DFT results

## Sr2CdO2ClBr in I4mm
PBEsol results
conventional cell volume (14 atoms): 283.6 Å³

## BaZnOS in P3m1
r2SCAN results
conventional cell volume: 85.72 Å³
number of formula units Z: 1
volume per atom: 21.43 Å³

## Ti-Co-Ni-Al compound TiCoNi2Al2 in Amm2
r2SCAN results
unit cell volume (12 atoms): 148.0 Å³

## Sr-Au-Zn compound SrAu2Zn9 in I41/amd
r2SCAN results
unit cell volume (Z = 4): 802.6 Å³
volume per atom: 16.72 Å³

## NaCu2CmF8 in I422
r2SCAN+U results
unit cell volume (24 atoms): 309.1 Å³

## NaBiMgO4 (sodium bismuth magnesium oxide) in Imma
r2SCAN results
unit cell volume (Z = 4): 376.0 Å³
volume per atom: 13.43 Å³

## Y-Mn-In compound YMnIn in Pnma
r2SCAN results
cell volume: 282.1 Å³
number of formula units Z: 4

## K2Ca2Si2O7 in P63/mcm
r2SCAN results
unit cell volume: 1179 Å³
number of atoms in the cell: 78

## La4Zn2O (lanthanum zinc oxide) in I4/mmm
r2SCAN+rVV10 results
unit cell volume: 372.0 Å³
number of formula units Z: 2
volume per atom: 26.57 Å³

## double perovskite Sr2YNbO6
PBEsol results
unit-cell volume: 277.0 Å³
number of atoms in the cell: 20

## Ba-Cd compound Ba4Cd in P-1
r2SCAN+D3(BJ) results
conventional cell volume (Z = 1): 260.7 Å³

## KZnGaSi3As2Se in P3m1
r2SCAN results
unit cell volume: 208.2 Å³
number of atoms in the cell: 9

## LuIrSi3 (lutetium iridium silicide) in I4mm
PBEsol results
unit cell volume (10 atoms): 164.4 Å³
volume per atom: 16.44 Å³

## PbSrPt2O6 in P-6m2
PBEsol results
unit-cell volume (Z = 1): 140.0 Å³

## Ba2Cu2MnO2Se2 in I4/mmm
r2SCAN results
unit cell volume: 337.1 Å³
number of formula units Z: 2

## Sc2Se2O6ClF in Pm
SevenNet-l3i5 (machine-learned potential) results
conventional cell volume: 208.5 Å³
number of atoms in the cell: 12

## Sc2AlN3 (scandium aluminum nitride) in I4/mmm
r2SCAN results
cell volume V (12 atoms): 126.6 Å³

## HgIn2PbBr4 in C2/m
PBEsol results
conventional cell volume (Z = 2): 496.5 Å³

## Gd6Cu2Al in Immm
r2SCAN results
volume of the conventional unit cell (Z = 4): 954.7 Å³

## NaIrTe2 (sodium iridium telluride) in P-3m1
PBEsol results
volume of the conventional unit cell: 99.46 Å³
number of atoms in the cell: 4

## BaMgSi (barium magnesium silicide) in P4/nmm
r2SCAN results
unit cell volume: 169.9 Å³
number of formula units Z: 2

## NbMoO4 in Cmmm
PBE results
cell volume V: 138.9 Å³
number of atoms in the cell: 12
volume per atom: 11.58 Å³

## Ti-Ta-Cr compound TiTaCr4 in F-43m
r2SCAN results
unit cell volume: 320.4 Å³
number of formula units Z: 4

## Li2Cd2PSb in R3m
PBEsol results
unit cell volume (hexagonal axes): 383.0 Å³
number of formula units Z: 3
volume per atom: 21.28 Å³

## Ga3Al2P5 (gallium aluminum phosphide) in R3m
PBEsol results
unit-cell volume (hexagonal axes, 30 atoms): 607.5 Å³
volume per atom: 20.25 Å³

## sulvanite-type Cu3NbS4 in P-43m
PBEsol results
unit-cell volume: 160.0 Å³
number of formula units Z: 1

## Ca-Mg-Cd compound Ca2MgCd in P4/mmm
r2SCAN results
volume of the conventional unit cell (4 atoms): 117.8 Å³

## Ba8Pb2AsP in Amm2
MACE-MPA-0 (machine-learned potential) results
conventional cell volume: 1014 Å³
number of formula units Z: 2

## wurtzite HgS in P63mc
WC results
cell volume V: 103.2 Å³
number of formula units Z: 2

## La2Si2O7 in P21/m
PBEsol results
cell volume: 321.6 Å³
number of formula units Z: 2

## Mn2Co3Si (manganese cobalt silicide) in Cmmm
PBEsol results
unit-cell volume (Z = 4): 261.7 Å³
volume per atom: 10.90 Å³

## TiCu2Al in Fm-3m
optB88-vdW results
unit-cell volume (16 atoms): 218.4 Å³